Calculated properties

Q: What does r2SCAN+rVV10 give for rhombohedral Y₈C₃O(01-15) surface in R-3m (outermost layer 2 Y, subsurface CO and, on the other side, outermost layer 2 Y, subsurface 2 C)?
A: The average surface energy is 1.26 J/m2 and the azimuthally averaged mean surface stress (tensile > 0) is 1.2 N/m.

Q: What does DFT-r2SCAN give for cubic ZrCoIrIn(111) surface in F-43m (outermost layer Co, subsurface In and, on the other side, outermost layer Zr, subsurface Ir)?
A: The average surface energy is 2.07 J/m2 and the azimuthally averaged mean surface stress (tensile > 0) is 2.1 N/m.

Q: What does DFT-r2SCAN give for hexagonal LaNiIn(11-21) surface in P-62m (outermost layer 2 Ni, subsurface 2 La and, on the other side, outermost layer NiIn, subsurface La)?
A: The average surface energy is 0.97 J/m2 and the azimuthally averaged mean surface stress (tensile > 0) is 1.0 N/m.

Q: What does DFT-r2SCAN give for hexagonal Y₃Zr₃CuTe₂(11-20) surface in P-62m (outermost layer Zr, subsurface 2 Y and, on the other side, outermost layer 2 Zr, subsurface CuTe₂)?
A: The average surface energy is 1.05 J/m2 and the azimuthally averaged mean surface stress (tensile > 0) is 0.5 N/m.

Task: estimate the DFT-r2SCAN result for cubic BaPtSi(111) surface in P2₁3 (outermost layer Pt, subsurface 3 Si and, on the other side, outermost layer Ba, subsurface Si).
Answer: average surface energy 1.06 J/m2 and azimuthally averaged mean surface stress (tensile > 0) 0.1 N/m

Q: What does DFT-r2SCAN give for tetragonal Sr₄Fe₃RuO₁₂(001) surface in P4/mmm (outermost layer Fe₂O₄, subsurface Sr₂O₂ and, on the other side, outermost layer Sr₂O₂, subsurface FeRuO₄)?
A: The average surface energy is 1.26 J/m2 and the azimuthally averaged mean surface stress (tensile > 0) is 2.5 N/m.

Task: estimate the DFT-r2SCAN result for tetragonal LaIrGe(101) surface in I4₁md (outermost layer half a layer of La, subsurface La and Ir and, on the other side, outermost layer half a layer of La, subsurface Ge).
Answer: average surface energy 1.33 J/m2 and azimuthally averaged mean surface stress (tensile > 0) 0.8 N/m

Task: estimate the DFT-r2SCAN result for orthorhombic Mo₃Cr₂MnB₄(113) surface in Amm2 (outermost layer half a layer of Cr, subsurface MoB₂ and, on the other side, outermost layer half a layer of Cr, subsurface MoB).
Answer: average surface energy 2.87 J/m2 and azimuthally averaged mean surface stress (tensile > 0) 2.2 N/m

Q: What does DFT-r2SCAN give for the (110) surface plane of tetragonal W₂B (ditungsten boride) in I4/mcm (outermost layer half a layer of W, subsurface 2 B and, on the other side, outermost layer half a layer of W, subsurface 2 W)?
A: The average surface energy is 3.78 J/m2 and the azimuthally averaged mean surface stress (tensile > 0) is 3.3 N/m.

Task: estimate the DFT-r2SCAN result for triclinic ScTi₉N₉(001) surface in P-1 (outermost layer N, subsurface 2 Ti and, on the other side, outermost layer 2 Ti, subsurface 2 N).
Answer: average surface energy 2.47 J/m2 and azimuthally averaged mean surface stress (tensile > 0) 0.8 N/m

Task: estimate the DFT-r2SCAN result for hexagonal YPt₂In(0001) surface in P6₃/mmc (outermost layer half a layer of Pt, subsurface In and, on the other side, outermost layer half a layer of Pt, subsurface Y).
Answer: average surface energy 1.32 J/m2 and azimuthally averaged mean surface stress (tensile > 0) 1.4 N/m

Q: What does DFT-r2SCAN give for Nb₂CP MAX phase(10-11) surface (outermost layer Nb, subsurface C and, on the other side, outermost layer P, subsurface Nb and C)?
A: The average surface energy is 2.12 J/m2 and the azimuthally averaged mean surface stress (tensile > 0) is 2.3 N/m.

Task: estimate the DFT-r2SCAN result for rhombohedral NiCu₃(10-11) surface in R-3m (outermost layer Cu, subsurface Cu and Ni and, on the other side, outermost layer Cu, subsurface Ni).
Answer: average surface energy 1.93 J/m2 and azimuthally averaged mean surface stress (tensile > 0) 1.4 N/m

Task: estimate the DFT-r2SCAN result for tetragonal CaIrGe₃(001) surface in I4mm (outermost layer half a layer of Ca, subsurface Ge and, on the other side, outermost layer half a layer of Ca, subsurface Ir).
Answer: average surface energy 1.35 J/m2 and azimuthally averaged mean surface stress (tensile > 0) 0.7 N/m